Computed values

According to r²SCAN, Ba2AgTeO6 [Fm-3m] has a calculated band gap of 0.00 eV.
At the HSE06 level, YAgS$_2$ (yttrium silver sulfide) [P2/m, #10] shows a calculated band gap of 2.99 eV.
According to HSE06, the Nb-Ru-In compound Nb$_2$Ru$_3$In [P4/mmm, #123] has a calculated band gap of 0.00 eV.
At the HSE06 level, ordered VI$_{1.5}$Br$_{1.5}$ [Pm, #6] shows a calculated band gap of 1.85 eV.
At the HSE06 level, ScMnSi (scandium manganese silicide) [Pnma, #62] (constrained to the ScMnGe lattice) shows a calculated band gap of 0.00 eV.
According to r²SCAN, the Ta-Nb-Sn compound Ta$_{14}$NbSn [Cmmm, #65] has a calculated band gap of 0.00 eV.
According to HSE06, Zn4S2SeTe [Cm] has a calculated band gap of 2.02 eV.
According to HSE06, Ca4Nb2O9 [P1] has a calculated band gap of 4.08 eV.
According to HSE06, PdPbF$_6$ (palladium lead fluoride) [R$\bar{3}$m, #166] has a calculated band gap of 3.27 eV.
According to r²SCAN, the Mn-Co compound Mn$_3$Co$_2$ [R$\bar{3}$m, #166] has a calculated band gap of 0.00 eV.
At the HSE06 level, LaEuAl$_3$O$_7$ (lanthanum europium aluminum oxide) [P2$_1$, #4] shows a calculated band gap of 2.10 eV.
According to GGA-PBEsol, KMgCuS$_2$ (potassium magnesium copper sulfide) [P2/c, #13] (pressurized to 1.5 GPa) has a calculated band gap of 2.16 eV.
At the GW (G₀W₀@r²SCAN) level, MgB$_4$ (magnesium boride) [Pnma, #62] shows a calculated band gap of 0.79 eV.
At the GGA-PBEsol level, Sr2TeSe2 [I4/mmm] shows a calculated band gap of 0.68 eV.
At the r²SCAN level, ordered VW$_{0.5}$Mo$_{0.5}$ [P4/mmm, #123] shows a calculated band gap of 0.00 eV.
According to GGA-PBEsol, the (11-20) surface of RhTeS2 [R-3m] (8.8 Å film) has a calculated band gap of 0.00 eV.
At the optB88-vdW level, Hf$_4$C$_2$AsS(11$\bar{2}$0) [P$\bar{6}$m2, #187] (8.4 Å slab) shows a calculated band gap of 0.00 eV.
According to HSE06, Gd$_4$CoAt$_5$ [P$\bar{1}$, #2] has a calculated band gap of 0.27 eV.
According to HISS, stannite Cu$_2$ZnGeTe$_4$ (-0.75% uniaxial deformation along [100]) has a calculated band gap of 0.78 eV.
According to HSE06, KCaYCl6 [P-31c] has a calculated band gap of 6.72 eV.
According to HSE06, Na$_4$Ga$_3$Ge$_3$O$_{12}$I sodalite has a calculated band gap of 4.27 eV.
At the HSE06 level, V(PO$_4$)F [C2/c, #15] shows a calculated band gap of 2.86 eV.
At the HSE06 level, monoclinic double perovskite Sr$_2$HoTaO$_6$ (remark: 4f levels left out) shows a calculated band gap of 5.49 eV.
At the GW (G₀W₀@r²SCAN) level, YBi2O4I [P4/mmm] shows a calculated band gap of 2.71 eV.
At the r²SCAN+rVV10 level, C$_{13}$H$_{10}$Br$_2$N$_2$O [P2$_1$2$_1$2, #18] shows a calculated band gap of 3.74 eV.
At the r²SCAN+U level, TlBaMoF6 [P-31c] shows a calculated band gap of 2.80 eV.
At the HSE06 level, BaCu$_2$Si (barium copper silicide) [Cmcm, #63] shows a calculated band gap of 0.00 eV.
According to LDA, SnReF$_6$ (tin rhenium fluoride) [R$\bar{3}$, #148] has a calculated band gap of 0.86 eV.
According to HSE06, TiMoN$_2$ (titanium molybdenum nitride) [P$\bar{6}$m2, #187] has a calculated band gap of 0.00 eV.
According to HSE06, ullmannite-type BiIrSe has a calculated band gap of 1.18 eV.
At the HSE06 level, TaBiV$_2$O$_{10}$ (tantalum bismuth vanadium oxide) [Amm2, #38] shows a calculated band gap of 2.44 eV.
According to sX-LDA, In$_3$BN$_2$P$_2$ [P$\bar{4}$m2, #115] has a calculated band gap of 0.00 eV.